| Formula | Symmetry | Method | Result |
|---|---|---|---|
| PdSi | P4/nmm | OFR2 | cell volume V (4 atoms) 56.47 Å³; volume per atom 14.12 Å³ |
| O4SiV2 | Fd-3m, cubic | r²SCAN | cell volume V (56 atoms) 552.7 Å³ |
| silver perrhenate | I41/a, tetragonal | GGA-PBEsol | cell volume V 325.4 Å³; number of atoms in the cell 24 |
| Ta2VIr3Rh3Zn3 | Imm2 | r²SCAN+D3(BJ) | cell volume V (Z = 2) 338.0 Å³ |
| Cu3LiSiTe4 | P2221, orthorhombic | HSEsol | cell volume V 418.7 Å³; number of formula units Z 2 |
| Co5Pd2 | C2/m, monoclinic | GGA-PBEsol | cell volume V 164.6 Å³; number of formula units Z 2 |
| AgAl3P2Te2 | P-4m2, tetragonal | PET-OMat-S (machine-learned potential) | cell volume V (Z = 1) 205.3 Å³ |
| brownmillerite-type In2O5Sr2 | - | MACE-MPA-0 (machine-learned potential) | cell volume V (36 atoms) 581.9 Å³; volume per atom 16.16 Å³ |
| NaO5Ta2 | Cmmm, orthorhombic | r²SCAN+rVV10 | cell volume V (Z = 2) 193.3 Å³ |
| Ge3SiTi4Zr4 | I4mm, tetragonal | DFT-LDA | cell volume V (24 atoms) 412.2 Å³ |
| AlGa4NSb4 | R3m, rhombohedral | SevenNet-0 (machine-learned potential) | cell volume V (hexagonal axes) 796.8 Å³; number of formula units Z 3 |
| ilmenite cadmium titanate | R-3, rhombohedral | LAK | cell volume V (hexagonal axes) 368.5 Å³; number of atoms in the cell 30; volume per atom 12.28 Å³ |
| AlSiCN | R3m | r²SCAN | cell volume V (hexagonal axes) 249.4 Å³; number of formula units Z 6; volume per atom 10.39 Å³ |
| CsMoF5 | C2/c | r²SCAN+U | cell volume V 539.8 Å³; number of atoms in the cell 28 |
| calcite CaCO3 | R-3c | MACE-MPA-0 (machine-learned potential) | cell volume V (hexagonal axes, Z = 6) 378.5 Å³ |
| GaIr2Mn4Si | P-4m2, tetragonal | r²SCAN | cell volume V (8 atoms) 107.4 Å³ |
| La3Mg | Pm-3m, cubic | r²SCAN | cell volume V 135.4 Å³; number of atoms in the cell 4; volume per atom 33.84 Å³ |
| Co4Ge3Mn4SnTi4 | P-43m, cubic | r²SCAN | cell volume V 198.8 Å³; number of atoms in the cell 16; volume per atom 12.42 Å³ |
| MoPt6Ta | P-6m2, hexagonal | MS1 | cell volume V (8 atoms) 120.4 Å³ |
| TeO2 | P212121 | r²SCAN+D4 | cell volume V 184.2 Å³; number of atoms in the cell 12 |
| HfPb3O8 | Immm | GGA-PBEsol | cell volume V (Z = 2) 329.2 Å³; volume per atom 13.72 Å³ |
| Ag5SSe2 | Imm2, orthorhombic | PET-OMAD-S (machine-learned potential) | cell volume V (16 atoms) 329.9 Å³ |
| Ti4NiCu | P4/mmm | r²SCAN | cell volume V 89.01 Å³; number of atoms in the cell 6 |
| AgRu | P4/mmm, tetragonal | SevenNet-0 (machine-learned potential) | cell volume V 31.27 Å³; number of atoms in the cell 2; volume per atom 15.64 Å³ |
| HgPb3S5Sn | I4mm, tetragonal | GGA-PBEsol | cell volume V 487.5 Å³; number of atoms in the cell 20 |
| Al2Ga2PSb3 | Pm, monoclinic | MACE-MPA-0 (machine-learned potential) | cell volume V (8 atoms) 219.6 Å³ |
| In2IrRh | Pmmm, orthorhombic | SOGGA | cell volume V 64.91 Å³; number of formula units Z 1 |
| BeH7KOs | C2, monoclinic | r²SCAN | cell volume V (40 atoms) 504.0 Å³ |
| Cs3FO4S | P-43m, cubic | HSE | cell volume V 212.2 Å³; number of atoms in the cell 9; volume per atom 23.58 Å³ |
| GaGe2Nb5 | I4/mcm, tetragonal | r²SCAN | cell volume V 540.5 Å³; number of atoms in the cell 32 |
| K2OsO2Cl4 | I4/mmm | SevenNet-l3i5 (machine-learned potential) | cell volume V 456.6 Å³; number of formula units Z 2 |
| Au2Br3 | R-3c, rhombohedral | PET-OMat-S (machine-learned potential) | cell volume V (hexagonal axes) 808.1 Å³; number of formula units Z 6 |